{"compound": "amorphous Si52N38O10 at 2.454 g/cm³", "method": "r²SCAN+rVV10", "remark": "a learned potential made the glass", "pressure in the simulation cell [GPa]": -3.7}